{"formula": "La3 P4 Pt4", "sg": "Immm, orthorhombic", "xc": "r2SCAN meta-GGA", "colour CIELAB (L*)": 70, "colour CIELAB (a*)": -1, "colour CIELAB (b*)": 3, "colour CIELAB (C*)": 3}
{"formula": "1T''-NbTe2", "xc": "r²SCAN+rVV10", "colour CIELAB (L*)": 70, "colour CIELAB (a*)": 1, "colour CIELAB (b*)": 1, "colour CIELAB (C*)": 1}
{"formula": "Ag4 Cl5", "sg": "P-1, triclinic", "xc": "r²SCAN+rVV10", "colour CIELAB (L*)": 33, "colour CIELAB (a*)": 0.00, "colour CIELAB (b*)": -6, "colour CIELAB (C*)": 6}
{"formula": "Fe6 Ge6 Hf1", "sg": "P6/mmm, hexagonal", "xc": "r2SCAN meta-GGA", "colour CIELAB (L*)": 77, "colour CIELAB (a*)": 0.00, "colour CIELAB (b*)": 4, "colour CIELAB (C*)": 4}